Simulation summary

At the r2SCAN+rVV10 level, Bi2WO4(TeO3)2 [C2/c] shows a volume of the conventional unit cell (Z = 4) of 851.4 Å³.
At the r2SCAN+SOC level, tetragonal Ba2P [I41/amd] shows a unit cell volume of 586.8 Å³ and a number of atoms in the cell of 12.
According to MACE-MPA-0 (machine-learned potential), NiAs-type CrSb [P63/mmc] has a unit-cell volume of 84.92 Å³ and a number of formula units Z of 2.
According to DFT (r2SCAN), monoclinic GaIn3P4 [Cm] has a unit cell volume of 388.4 Å³ and a number of formula units Z of 2.
At the DFT (LDA) level, trigonal Al2As3B [P3m1] shows a unit cell volume of 116.1 Å³ and a number of atoms in the cell of 6.
According to PET-MAD-S 1.6 (machine-learned potential), SnPbSi3Ge5 [P1] has a unit cell volume of 244.8 Å³ and a number of atoms in the cell of 10.
According to DFT (r2SCAN), VWGe4 [C2/m] has a conventional cell volume of 177.2 Å³ and a number of formula units Z of 2.
According to r2SCAN+rVV10, tetragonal BiOY2 [P4/nmm] has a unit cell volume of 176.7 Å³ and a number of formula units Z of 2.
At the DFT (PBEsol) level, Ag4In [I4/m] shows a unit cell volume (10 atoms) of 175.1 Å³ and a volume per atom of 17.51 Å³.
At the DFT (LDA) level, monoclinic CsH4P2Rb [Pm] shows a volume of the conventional unit cell (8 atoms) of 175.7 Å³.
According to hybrid DFT (HSE06), rhombohedral Bi3LuO6 [R-3] has a unit-cell volume (hexagonal axes) of 1031 Å³ and a number of formula units Z of 6.
According to DFT (r2SCAN), Zr2Si3 [Fdd2] has a unit cell volume (40 atoms) of 658.5 Å³.
According to DFT (PBEsol), tetragonal KLaSe6Sn2 [P4/mmm] has a volume of the unit cell (Z = 1) of 286.7 Å³.
According to DFT (r2SCAN), trigonal BaMg2Sb2 [P-3m1] has a volume of the unit cell (Z = 1) of 162.8 Å³ and a volume per atom of 32.57 Å³.
According to LAK, InSb2Se4Br [C2/m] has a unit-cell volume of 979.2 Å³, a number of atoms in the cell of 32 and a volume per atom of 30.60 Å³.
According to DFT (r2SCAN), orthorhombic CaLu2O4 [Pnma] has a unit-cell volume (28 atoms) of 367.6 Å³.
According to PET-OMAD-S (machine-learned potential), trigonal AuBr3Cu2 [P3m1] has a unit cell volume of 281.8 Å³ and a number of atoms in the cell of 12.
At the DFT (PBEsol) level, tetragonal O2PbSeSn [I4mm] shows a unit cell volume (10 atoms) of 175.0 Å³.
At the r2SCAN+rVV10 level, tetragonal F8Li2Mg3 [P43212] shows a volume of the unit cell (Z = 4) of 587.6 Å³ and a volume per atom of 11.30 Å³.
At the DFT (r2SCAN) level, tetragonal CuGdOTe [P4/nmm] shows a volume of the unit cell of 151.7 Å³, a number of atoms in the cell of 8 and a volume per atom of 18.96 Å³.
According to PET-MAD-S 1.6 (machine-learned potential), orthorhombic nickel trialuminide [Cmcm] has a volume of the conventional unit cell of 230.8 Å³ and a number of atoms in the cell of 16.
According to DFT (PBEsol), trigonal Al2AsGa2Sb3 [P3m1] has a conventional cell volume of 217.3 Å³ and a number of formula units Z of 1.
According to DFT (PBEsol), Li2BeZnSb2 [P-4m2] has a unit-cell volume of 116.2 Å³ and a number of atoms in the cell of 6.
At the hybrid DFT (HSE06) level, monoclinic Al2Cu2S3Se [C2] shows a volume of the conventional unit cell of 311.0 Å³ and a number of atoms in the cell of 16.
At the DFT (r2SCAN) level, orthorhombic AsGa3PSb [C2221] shows a volume of the unit cell (24 atoms) of 568.3 Å³ and a volume per atom of 23.68 Å³.
According to r2SCAN+rVV10, rhombohedral Ag3Cl6Ru [R-3] has a unit-cell volume (hexagonal axes, 30 atoms) of 644.1 Å³ and a volume per atom of 21.47 Å³.
At the DFT (r2SCAN) level, orthorhombic Cs2F3IPd [Amm2] shows a unit cell volume (Z = 2) of 372.7 Å³.
According to DFT (r2SCAN), cubic O8Pd6Y [Fm-3m] has a volume of the unit cell (Z = 4) of 882.0 Å³ and a volume per atom of 14.70 Å³.
At the DFT (PBE) level, Au2ClBr [P4/mmm] shows a unit cell volume (4 atoms) of 85.84 Å³.
According to DFT (PBEsol), α-germanium telluride has a volume of the unit cell (hexagonal axes) of 156.9 Å³ and a number of atoms in the cell of 6.
At the hybrid DFT (HSE06) level, tetragonal zircon BiVO4 [I41/amd] shows a cell volume (24 atoms) of 343.1 Å³ and a volume per atom of 14.30 Å³.
According to r2SCAN+rVV10, trigonal AlGaMnS4 [P3m1] has a unit cell volume (7 atoms) of 143.3 Å³.